formula & space group & functional & result \\
\hline
Ba3CoMn2O9 & C2/m & HSE06 & calculated E_g^dir 2.87 eV \\
Li2TlGaSe4 & Ama2 & GGA-PBEsol & formation energy per atom -0.7 eV atom⁻¹ \\